Q: What does PBE give for orthorhombic TiVO4 (space group Cmmm, orthorhombic) (constrained to the TiNbO4 lattice)?
A: The magnetic moment is 0.2 μB/atom.

Q: What does LDA give for orthorhombic MgTiB4 (space group Pmmm, orthorhombic)?
A: The near-Fermi-level density of states (DOS, window half-width ≈ 0.4 eV) is 0.264 states/eV per atom, the Hill shear modulus is 200.2 GPa, the VRH-averaged elastic modulus E is 458.3 GPa, the highest Gamma-point phonon wavenumber of the calculated cell is 895.4 cm⁻¹, the ν (Hill average) is 0.145 and the longitudinal acoustic velocity (polycrystalline average) is 11.41 km/s.

Q: What does PET-OMat-S (machine-learned potential) give for cubic CoNi3Al4 (space group Im-3m, cubic)?
A: The mixing energy relative to NiAl and CoAl in the Pm-3m structure is 13.13 meV/atom.

Q: What does isotropic Eliashberg theory in PBEsol give for Y2TcH6 (space group Fm-3m)?
A: The superconducting transition temperature from isotropic Eliashberg theory is 20.7 K.